Computed values

Task: estimate the r²SCAN result for C40 Al2W.
Answer: nearest-neighbour bond length d(W–Al) 2.65 Å

Q: What does r²SCAN give for NiRuP (F-43m)?
A: The nearest-neighbour bond length d(Ni–P) is 2.31 Å and the nearest-neighbour bond length d(Ru–P) is 2.31 Å.

Q: What does r²SCAN give for orthorhombic MnY4Ge8 (Pmm2)?
A: The nearest-neighbour bond length d(Mn–Ge) is 2.42 Å, the first-neighbor distance r(Ge–Ge) is 2.54 Å and the nearest-neighbour bond length d(Y–Ge) is 2.96 Å.

Task: estimate the r²SCAN result for Pd12Pt3Cu (P4/mmm).
Answer: nearest-neighbour bond length d(Pd–Cu) 2.71 Å, first-neighbor distance r(Pd–Pd) 2.71 Å and nearest-neighbour bond length d(Pd–Pt) 2.76 Å

Task: estimate the r²SCAN result for cubic SnY3N (Pm-3m).
Answer: nearest-neighbour bond length d(Y–N) 2.40 Å and nearest-neighbour bond length d(Y–Sn) 3.39 Å

Task: estimate the r²SCAN result for monoclinic NbY2KO6 (C2/m).
Answer: nearest-neighbour bond length d(Nb–O) 1.84 Å, nearest-neighbour bond length d(Y–O) 2.22 Å and nearest-neighbour bond length d(K–O) 2.56 Å

Q: What does r²SCAN give for monoclinic In2Au6Y (C2/m)?
A: The first-neighbor distance r(Au–Au) is 2.90 Å, the nearest-neighbour bond length d(Au–In) is 2.90 Å and the nearest-neighbour bond length d(Y–Au) is 2.97 Å.

Q: What does r²SCAN+rVV10 give for monoclinic La5Te7 (C2/m)?
A: The nearest-neighbour bond length d(La–Te) is 3.14 Å.

Task: estimate the r²SCAN result for tetragonal Ni9Cr2W (P4/mmm).
Answer: nearest-neighbour bond length d(Cr–Ni) 2.47 Å, first-neighbor distance r(Ni–Ni) 2.50 Å and nearest-neighbour bond length d(W–Ni) 2.50 Å

Q: What does r²SCAN give for Pd5Cu2Al (Pbam)?
A: The nearest-neighbour bond length d(Pd–Al) is 2.49 Å and the nearest-neighbour bond length d(Pd–Cu) is 2.59 Å.

Task: estimate the r²SCAN+U result for triclinic MnAg2NaCl6 (P1).
Answer: nearest-neighbour bond length d(Mn–Cl) 2.48 Å, nearest-neighbour bond length d(Ag–Cl) 2.53 Å and nearest-neighbour bond length d(Na–Cl) 2.72 Å

Q: What does r²SCAN give for tetragonal SrNa2AsH (P4/mmm)?
A: The nearest-neighbour bond length d(Na–H) is 2.28 Å, the nearest-neighbour bond length d(Sr–H) is 2.55 Å and the nearest-neighbour bond length d(Sr–As) is 3.23 Å.

Q: What does r²SCAN+rVV10 give for orthorhombic LiKCs2Te2 (Ibam)?
A: The nearest-neighbour bond length d(Li–Te) is 2.98 Å, the nearest-neighbour bond length d(K–Te) is 3.37 Å and the nearest-neighbour bond length d(Cs–Te) is 3.76 Å.

Task: estimate the r²SCAN result for tetragonal Ni4Nb5As4 (I4/m).
Answer: nearest-neighbour bond length d(Ni–As) 2.29 Å and nearest-neighbour bond length d(Nb–As) 2.65 Å

Q: What does r²SCAN give for cubic ZnPtTi6 (Pm-3)?
A: The first-neighbor distance r(Ti–Ti) is 2.51 Å, the nearest-neighbour bond length d(Ti–Pt) is 2.82 Å and the nearest-neighbour bond length d(Ti–Zn) is 2.82 Å.

Task: estimate the r²SCAN result for rhombohedral AuPdSe2 (R-3m).
Answer: nearest-neighbour bond length d(Au–Se) 2.41 Å and nearest-neighbour bond length d(Pd–Se) 2.55 Å

Q: What does r²SCAN give for tetragonal GaRhMnTi (I-4m2)?
A: The nearest-neighbour bond length d(Mn–Ga) is 2.65 Å, the nearest-neighbour bond length d(Ti–Mn) is 2.65 Å and the nearest-neighbour bond length d(Ti–Rh) is 2.65 Å.

Task: estimate the r²SCAN+rVV10 result for monoclinic IrTl2CsBr8 (P2/m).
Answer: nearest-neighbour bond length d(Ir–Br) 2.47 Å, first-neighbor distance r(Br–Br) 2.90 Å, nearest-neighbour bond length d(Tl–Br) 3.21 Å and nearest-neighbour bond length d(Cs–Br) 3.77 Å

Task: estimate the r²SCAN+rVV10 result for orthorhombic YSr3Se4 (Cmmm).
Answer: nearest-neighbour bond length d(Y–Se) 2.94 Å and nearest-neighbour bond length d(Sr–Se) 3.04 Å

Q: What does r²SCAN give for cubic Ru7U4Ge6 (Im-3m)?
A: The nearest-neighbour bond length d(Ru–Ge) is 2.60 Å and the nearest-neighbour bond length d(U–Ru) is 2.95 Å.

Q: What does r²SCAN give for orthorhombic AlPtSr (Pbcm)?
A: The nearest-neighbour bond length d(Pt–Al) is 2.55 Å and the nearest-neighbour bond length d(Sr–Pt) is 3.21 Å.

Task: estimate the r²SCAN result for ScCuAl (Imma).
Answer: nearest-neighbour bond length d(Cu–Al) 2.57 Å and nearest-neighbour bond length d(Sc–Cu) 2.97 Å

Task: estimate the r²SCAN+rVV10 result for C17H17NO4Zn (C2).
Answer: nearest-neighbour bond length d(N–H) 1.02 Å, nearest-neighbour bond length d(H–C) 1.08 Å, nearest-neighbour bond length d(C–O) 1.26 Å, first-neighbor distance r(C–C) 1.39 Å and nearest-neighbour bond length d(Zn–O) 1.99 Å

Task: estimate the r²SCAN+U result for cubic Mn4Cu3GdO12 (Im-3).
Answer: nearest-neighbour bond length d(Mn–O) 1.92 Å, nearest-neighbour bond length d(Cu–O) 1.95 Å and nearest-neighbour bond length d(Gd–O) 2.53 Å

Q: What does r²SCAN give for orthorhombic Ir2VYSb2 (Pmn21)?
A: The nearest-neighbour bond length d(V–Ir) is 2.37 Å, the nearest-neighbour bond length d(Ir–Sb) is 2.60 Å and the nearest-neighbour bond length d(Y–Ir) is 2.83 Å.

Q: What does r²SCAN give for monoclinic W2EuLiO8 (P2/c)?
A: The nearest-neighbour bond length d(W–O) is 1.77 Å, the nearest-neighbour bond length d(Li–O) is 2.03 Å and the nearest-neighbour bond length d(Eu–O) is 2.28 Å.

Task: estimate the r²SCAN result for monoclinic AgSr5Ba (P21/m).
Answer: nearest-neighbour bond length d(Sr–Ag) 3.26 Å, first-neighbor distance r(Sr–Sr) 3.92 Å and nearest-neighbour bond length d(Ba–Sr) 3.99 Å

Q: What does r²SCAN give for monoclinic AuSr2Si2 (C2/m)?
A: The first-neighbor distance r(Si–Si) is 2.33 Å, the nearest-neighbour bond length d(Au–Si) is 2.54 Å and the nearest-neighbour bond length d(Sr–Si) is 3.17 Å.

Task: estimate the r²SCAN result for orthorhombic Al3Ir2NiHfSc2 (Amm2).
Answer: nearest-neighbour bond length d(Ni–Al) 2.44 Å, nearest-neighbour bond length d(Ir–Al) 2.67 Å, nearest-neighbour bond length d(Hf–Ir) 2.71 Å and nearest-neighbour bond length d(Sc–Ir) 2.78 Å

Q: What does r²SCAN give for monoclinic Ga3Sr2Si2 (C2/m)?
A: The first-neighbor distance r(Si–Si) is 2.37 Å, the nearest-neighbour bond length d(Ga–Si) is 2.52 Å and the nearest-neighbour bond length d(Sr–Si) is 3.22 Å.

Task: estimate the r²SCAN+U result for cubic Mn4Cu3BaO12 (Im-3).
Answer: nearest-neighbour bond length d(Cu–O) 1.91 Å, nearest-neighbour bond length d(Mn–O) 1.97 Å and nearest-neighbour bond length d(Ba–O) 2.68 Å

Q: What does r²SCAN+rVV10 give for tetragonal Ag4I2BrCl (I-42m)?
A: The nearest-neighbour bond length d(Ag–Cl) is 2.62 Å, the nearest-neighbour bond length d(Ag–Br) is 2.73 Å and the nearest-neighbour bond length d(Ag–I) is 2.83 Å.